{"compound": "SrZn2Al6", "space_group": "P4/mmm", "method": "r²SCAN", "Sr 4d contribution to N(EF) in states per eV per Sr atom": 0.50, "Zn 3d contribution to N(EF) in states per eV per Zn atom": 0.010, "Al 3p contribution to N(EF) in states per eV per Al atom": 0.34}
{"compound": "NbCaF6", "space_group": "C2", "method": "HSE", "theoretical E_gap [eV]": 2.34}
{"compound": "YScFe10", "space_group": "Pmmm", "method": "r²SCAN", "net magnetic moment μ [μB/atom]": 1.99}
{"compound": "Be4SeO3", "space_group": "P-43m", "method": "LDA", "Hill-averaged shear modulus GH [GPa]": 107.8, "VRH-averaged elastic modulus E [GPa]": 265.2, "highest zone-center phonon frequency of the computed cell [cm^-1]": 951.5, "excess enthalpy over a mechanical mixture of F-43m BeSe and F-43m BeO [meV/atom]": 430.5, "Poisson's ratio (Voigt–Reuss–Hill average)": 0.230, "aggregate compressional wave velocity VP [km s⁻¹]": 8.988}
{"compound": "Co2WSi2", "space_group": "Fmmm", "method": "r²SCAN", "incompressibility [GPa]": 246}
{"compound": "FeCa2O4", "space_group": "I4/mmm", "method": "r²SCAN", "avg. spin mag. moment per Fe (own + induced) [μB]": 3.76}
{"compound": "InAuTi", "space_group": "P63/mmc", "method": "r²SCAN", "wavelength at the reflectance minimum [nm]": 420, "reflectance R(λ_dip) [%]": 43}
{"compound": "Sr2Ge3O8", "space_group": "C2/m", "system": "(110) surface, ending in O over O and SrGe", "method": "r²SCAN", "theoretical surface electronic gap [eV]": 3.51}
{"compound": "BiNiZr3", "space_group": "P21/m", "method": "r²SCAN", "volume per atom [Å^3/atom]": 21.3}
{"compound": "CoZrHfSi2", "space_group": "C2/m", "system": "neutral cobalt antisite on the hafnium site, 30-atom cell, from the pure elements", "method": "r2SCAN+rVV10", "remark": "doubtful: it includes the strain energy of another functional's geometry", "E_f [eV]": 2.61}
{"compound": "Zn5Pd4Co", "space_group": "P4/mmm", "method": "r²SCAN", "occupation n_3d per Co atom": 8.0, "EF-referenced center of mass of the occupied Co 3d partial DOS [eV]": -1.91, "occupation n_4d per Pd atom": 9.6, "EF-referenced center of mass of the occupied Pd 4d partial DOS [eV]": -3.40, "occupation n_3d per Zn atom": 10, "EF-referenced center of mass of the occupied Zn 3d partial DOS [eV]": -7.47}
{"compound": "InBa2SbAs", "space_group": "P21/m", "method": "r2SCAN+rVV10", "lightness (L*)": 66, "a*": 2, "CIE b*": -1, "chroma (C*ab)": 2}
{"compound": "MgGeAs2", "space_group": "I-42d", "system": "substitutional gallium on the magnesium site, 1 in 8", "method": "GGA-PBEsol", "substitution energy [eV]": 0.96}
{"compound": "CuFe0.5Al0.5S2", "space_group": "I-42d", "system": "substitutionally disordered alloy", "method": "r²SCAN", "average first-neighbour Al–S interatomic distance [angstrom]": 2.26, "average first-neighbour Fe–S interatomic distance [angstrom]": 2.27}
{"compound": "PaLaRa2O6", "space_group": "C2/m", "method": "r²SCAN", "energy above the ground-state hull [meV/atom]": 0.0, "cohesive energy (E_coh) [eV/atom]": 6.54, "density ρ [g/cm3]": 8.24, "E_form (SOC) [eV/atom]": -3.523}
{"compound": "Nb4Fe2NiPtSn4", "space_group": "I-4", "method": "MACE-MPA-0 (machine-learned potential)", "Hill-averaged shear modulus GH [GPa]": 70.11, "VRH-averaged elastic modulus E [GPa]": 185.7, "elastic tensor component C11 [GPa]": 265.3, "elastic tensor component C12 [GPa]": 130.2, "elastic tensor component C13 [GPa]": 127.5, "elastic tensor component C33 [GPa]": 282.5}
{"compound": "SnHgAg2Te2Se2", "space_group": "Fmm2", "system": "electrons in the conduction band", "method": "r2SCAN + SOC", "remark": "The undoped crystal's own electrons and holes change the coefficient by 10 μV/K or more up to 10¹⁹ per cm³ at 300 K, up to 10¹⁹ at 600 K and up to 10²⁰ at 900 K, and the second set's often at heavier doping and lower temperature too. Those values hang on the overlap, and on giving electrons and holes the same relaxation time. r2SCAN can close a real gap. HSE06 gives these bands a gap of 0.12 eV", "thermoelectric power (TEP) at 600 K with doping of 1e+18 per cubic centimetre [μV K⁻¹]": -40, "thermoelectric power (TEP) at 600 K with doping of 1e+19 per cubic centimetre [μV K⁻¹]": -71, "thermoelectric power (TEP) at 600 K with doping of 1e+20 per cubic centimetre [μV K⁻¹]": -89}
{"compound": "moskvinite-(Y) (YNa2KSi6O15)", "system": "substitutional magnesium on the yttrium site", "method": "HSE", "remark": "further charges may be stable", "trap level Et − Ev (0/-1) [eV]": 1.21, "trap depth Ec − Et (0/-1) [eV]": 5.50}
{"compound": "Ga4WTi5", "space_group": "P4/mmm", "method": "r²SCAN", "Ti 3d contribution to N(EF) in states per eV per Ti atom": 0.55, "W 5d contribution to N(EF) in states per eV per W atom": 0.37, "Ga 4s contribution to N(EF) in states per eV per Ga atom": 0.015, "Ga 4p contribution to N(EF) in states per eV per Ga atom": 0.14}
{"compound": "BaVN2", "space_group": "Cmce", "method": "r2SCAN + SOC", "remark": "The undoped crystal's own electrons and holes change the coefficient by 10 μV/K or more up to 10¹⁸ per cm³ at 300 K, up to 10²⁰ at 600 K and up to 10²¹ at 900 K, and the second set's often at heavier doping and lower temperature too. Those values, of which some even have their sign reversed, hang on the gap, and on giving electrons and holes the same relaxation time. r2SCAN usually makes a gap too narrow", "Seebeck coefficient along c at zero doping and T = 300 K [μV K⁻¹]": 76, "Seebeck coefficient along c at zero doping and T = 600 K [μV K⁻¹]": 19, "Seebeck coefficient along c at zero doping and T = 900 K [μV K⁻¹]": 3}
{"compound": "Sn4GeSe5", "space_group": "I4", "system": "electrons in the conduction band", "method": "HSE06 + SOC", "thermoelectric power (TEP) at 600 K with doping of 1e+18 per cubic centimetre [μV K⁻¹]": -153, "thermoelectric power (TEP) at 600 K with doping of 1e+19 per cubic centimetre [μV K⁻¹]": -303, "thermoelectric power (TEP) at 600 K with doping of 1e+20 per cubic centimetre [μV K⁻¹]": -146, "thermoelectric power (TEP) at 600 K with doping of 1e+21 per cubic centimetre [μV K⁻¹]": -52}
{"compound": "AlCu4Ca2Ge3", "space_group": "P-4m2", "method": "r²SCAN", "Ca 3d contribution to N(EF) in states per eV per Ca atom": 0.32, "Cu 3d contribution to N(EF) in states per eV per Cu atom": 0.13, "Al 3p contribution to N(EF) in states per eV per Al atom": 0.34, "Ge 4s contribution to N(EF) in states per eV per Ge atom": 0.034, "Ge 4p contribution to N(EF) in states per eV per Ge atom": 0.51}
{"compound": "CsAsSe3", "space_group": "P21", "method": "r2SCAN+rVV10", "average QTAIM atomic volume of Cs [Å³]": 38.8, "average QTAIM atomic volume of As [Å³]": 25.7, "average QTAIM atomic volume of Se [Å³]": 33.9}
{"compound": "ScNi4Sb", "space_group": "F-43m", "method": "r²SCAN", "N(EF) with SOC [per eV per atom]": 0.57}